formula & space group & system & method & remark & electrical resistivity at 300 K [uOhm cm] \\
\hline
Zr₃C₂P & P6₃/mmc, #194 & - & DFT (r2SCAN) & - & 23.0 \\
BaLaPt₄ & F4̄3m, #216 & keeping the CaLaPt₄ lattice & DFT (r2SCAN) & - & 34.3 \\
Sc4SeS3 & P63/mmc & - & DFT (r2SCAN) & - & 58.0 \\
Co₃Al & Fm3̄m, #225 & - & DFT (PBEsol) & - & 7.9 \\
Ge₃C & R3m, #160 & [112̄0] axis strained uniaxially by -2.25% & DFT (r2SCAN) & doubtful & 55.9 \\
Hf4CN3 & Pm-3m & - & DFT (r2SCAN) & - & 15.0 \\
Ca2Pt3Si & R-3m & - & PBEsol+SOC & - & 28.0 \\
AgIrCu & P4/nmm, #129 & - & DFT (PBEsol) & - & 16.7 \\
ScZr₃Ge₂ & P4̄m2, #115 & - & DFT (PBEsol) & - & 60.0 \\
TiGeSi & Cmcm, #63 & - & DFT (r2SCAN) & - & 20.0 \\
Mg₄CuAg₂ & R3̄m, #166 & - & DFT (r2SCAN) & - & 6.7 \\
HfAu & P4/nmm & - & DFT (r2SCAN) & - & 16.0 \\